According to r2SCAN shifted to the HSE06 gap, Ta2Ru3Ge2 in R3m has a refractive index at 589 nm (across c) of 6.57 and a refractive index at 589 nm (along c) of 6.23.